Computed values

Calculations on monoclinic SrMg2Zr3N6 in #12 with DFT-r2SCAN yield a compression modulus of 175 GPa.
With DFT-r2SCAN, we obtain for tetragonal RhPd3In3Ga in #129 a compression modulus of 147 GPa.
Calculations on tetragonal Hf3MnCo2 in #123 with DFT-r2SCAN yield a compression modulus of 158 GPa.
With DFT-PBEsol, we obtain for Ba2MgCl6 in P-62m a compression modulus of 42 GPa.
With DFT-r2SCAN, we obtain for tetragonal Sr2Pd4ZnSi3 in #115 a compression modulus of 102 GPa.
With DFT-r2SCAN, we obtain for SrCa4O5 in C2/m a compression modulus of 110 GPa.
Calculations on MgCu4Sn-type PrMgNi4 with DFT-r2SCAN yield a compression modulus of 123 GPa.
With DFT-r2SCAN, we obtain for La3RhSe2 in I4/mmm a compression modulus of 65 GPa.
Calculations on hexagonal LuCo3B2 in #191 with DFT-r2SCAN yield a compression modulus of 221 GPa.
Calculations on trigonal BaGaBi in #156 with r2SCAN+rVV10 yield a compression modulus of 37 GPa.
Calculations on CuPt-ordered InAs0.5Sb0.5 with DFT-PBEsol yield a compression modulus of 48 GPa.
With DFT-r2SCAN, we obtain for Y2PtSe in Cmcm a compression modulus of 90 GPa.